Computed values

- Ca/a-HfSiO4: r²SCAN (remark: a learned potential made the glass) Φ_m,vac (separated metal slab) 2.742 eV
- crystalline Ag/a-ZrO2, with 7 O/nm² at the interface: r²SCAN (remark: a learned potential made the glass) Φ_m,vac (separated metal slab) 5.505 eV, unrelaxed interfacial separation energy per unit area 2.926 J m⁻²
- Hf3Si/a-HfSiO4: r²SCAN (remark: a learned potential made the glass) Φ_m,vac (separated metal slab) 3.44 eV, unrelaxed interfacial separation energy per unit area 2.50 J m⁻²
- NiSc/a-HfSiO4: r²SCAN (remark: a learned potential made the glass) Φ_m,vac (separated metal slab) 2.979 eV, unrelaxed interfacial separation energy per unit area 2.364 J m⁻²